DFT (r2SCAN) run on Sr12Lu23SbO48 (Cm, No. 8) finished: volume of the unit cell = 2377 Å³, number of formula units Z = 2